Simulation summary

Compound & Space group & Functional & Cell volume [Å³] & Number of atoms in the cell \\
\hline
cubic HfO2 & Fm-3m & MS2 & 126.8 & 12 \\